First-principles data

| Formula | Symmetry | Theory | Remark | Total magnetic moment [μB/formula unit] |
|---|---|---|---|---|
| 2H-MoS2 | P63/mmc, #194 | r2SCAN+D4 | - | 0.00 |
| Fe13Ir3 | P4/mmm, #123 | r2SCAN | - | 38.75 |
| FeRu3Si4 | P4/mmm | r2SCAN | the magnetic order is undecided | 0.45 |
| MgSO4 | Pnma | HSE06 | - | 0.00 |
| Rb2MnCu3F10 | P-1, #2 | r2SCAN | another spin order may be lower | 4.0 |
| LaV4Cu3O12 | C2/m, #12 | r2SCAN | another spin order may be lower | 1.2 |
| CsNaLiSb | P21/m, #11 | r2SCAN+rVV10 | - | 0.00 |
| Cs2Nb2Se5S | P21, #4 | r2SCAN+rVV10 | - | 0.00 |
| MnFePd2Ni4 | P4/mmm, #123 | PBEsol | another spin order may be lower | 9.82 |
| Sc2BiAs | R-3m, #166 | r2SCAN+rVV10 | - | 0.00 |
| ScOs2 | P63/mmc | LAK | - | 0.2 |
| rhombohedral perovskite LaCrO3 | - | PBE | - | 0.00 |
| Li2Nb3O3 | I4/mmm, #139 | r2SCAN | - | 0.00 |
| FeCoNi3 | Cm, #8 | r2SCAN+rVV10 | - | 6.88 |
| Sr2MgTeO6 | P21/c, #14 | PBE | - | 0.00 |
| AgCa2F7 | P-1 | r2SCAN | - | 0.00 |
| Sc2AlN3 | P3m1, #156 | r2SCAN | the magnetic order is undecided | 0.04 |
| YbBr2 | Pnnm, #58 | r2SCAN+rVV10 | - | 0.00 |
| LiCuMg10Zn16Te27 | R3m, #160 | r2SCAN | - | 0.00 |
| Rb2SnSb2Se6 | P-3, #147 | r2SCAN+rVV10 | - | 0.00 |
| SrCaAs2 | P63/mmc, #194 | r2SCAN | - | 0.00 |
| rock-salt InTe | - | r2SCAN+rVV10 | - | 0.00 |
| antifluorite K2O | Fm-3m | r2SCAN | - | 0.00 |
| HfWB4 | Immm, #71 | r2SCAN | - | 0.00 |